DFT results

## tetragonal NaAgBeSiS₄ [I-4], phosphorus incorporated on the sulfur sublattice
r2SCAN, against HSE06's band edges results
defect's donor level, below the conduction-band bottom: 3.28 eV
defect's acceptor level, above the valence-band top: 1.47 eV
defect's deepest level, from the nearer band edge: 1.47 eV
peak energy of the acceptor's emission: 2.07 eV
defect's classical barrier to capture: 2.70 eV

## Ho2Pd2In [P4/mbm]
r2SCAN results
shear modulus: 36 GPa
Young's modulus: 96 GPa

## SnS [Amm2]
r2SCAN+rVV10 results
elastic constant (C11): 84.3 GPa
elastic constant (C12): 9.2 GPa
elastic constant (C13): 25.8 GPa
elastic constant (C22): 53.0 GPa
elastic constant (C23): 7.9 GPa
elastic constant (C33): 32.3 GPa

## tetragonal CaBe(CO₃)₂ [P-42₁m]
r2SCAN results
net magnetic moment: 0.00 μB/atom

## triclinic RbLi₂BiBr₃Cl₃ [P1], (100)-plane biaxial strain: +1%
PET-MAD-S 1.6 (machine-learned potential) results
volume: 32.6 Å³/atom

## orthorhombic Rb₂CuHgBr₅ [Cmc2₁]
r2SCAN+rVV10 results
electrons per atom (filled shells, Rb 4p): 6.0
band centre from the valence band top (filled shells, Rb 4p): -10.76 eV
electrons per atom (filled shells, Cu 3d): 9.9
band centre from the valence band top (filled shells, Cu 3d): -0.72 eV
electrons per atom (filled shells, Hg 5d): 10
band centre from the valence band top (filled shells, Hg 5d): -7.07 eV

## monoclinic In₂GaAl₃P₆ [C2], neutral phosphorus vacancy defect (next to 2 Al and 2 In), vs. pure elements, 36 atoms/cell
SOGGA results
remark: doubtful: it includes the strain energy of another functional's geometry
formation energy: 2.91 eV

## cubic FeRhIrGa [F-43m]
r2SCAN results
magnetisation: 0.99 T
spin polarisation at Fermi level: -42 %

## monoclinic Sc₂PtGe [P2₁/m]
r2SCAN results
elastic constant (C46): 3.7 GPa

## rhombohedral ZnRhF₆ [R-3]
HISS results
volume: 12.9 Å³/atom

## Ti6PtSn [Pm-3], neutral Sn vacancy, 32-atom cell, from the pure elements
HSE06 results
remark: doubtful: it includes the strain energy of another functional's geometry
formation energy: 4.54 eV

## orthorhombic VF₅ (vanadium pentafluoride) [Pnma], (001)-oriented surface, top layer F, then F and 2 F
r2SCAN+rVV10 results
outer atoms move out from slab middle (F): -0.02 Å